When BiCuInSe₄ (#194) is calculated with r2SCAN+rVV10, the calculated bandgap is 0.0 eV.